First-principles data

Formula, Space group, Theory, Result
La3N2Br, P63/mmc, r²SCAN, resistivity–mean free path product along the worst axis 526 ×10⁻¹⁶ Ω m²
La4Ir2Au5, P2/m, r²SCAN, resistivity–mean free path product along the worst axis 39.4 ×10⁻¹⁶ Ω m²
Zr3OsCu, Cmcm, r²SCAN, resistivity–mean free path product along the worst axis 23.6 ×10⁻¹⁶ Ω m²
Zr3Zn4Se, I4/mcm, r²SCAN, resistivity–mean free path product along the worst axis 20.9 ×10⁻¹⁶ Ω m²
Y3Te2, R-3m, r2SCAN+rVV10, resistivity–mean free path product along the worst axis 51.0 ×10⁻¹⁶ Ω m²
Mg2RhPt, P4/mmm, r²SCAN, resistivity–mean free path product along the worst axis 14.0 ×10⁻¹⁶ Ω m²
La2AuGa, Amm2, r²SCAN, resistivity–mean free path product along the worst axis 34.4 ×10⁻¹⁶ Ω m²; transport spin polarization 3 %
Rh5Ge2As, Pbam, r²SCAN, resistivity–mean free path product along the worst axis 37.9 ×10⁻¹⁶ Ω m²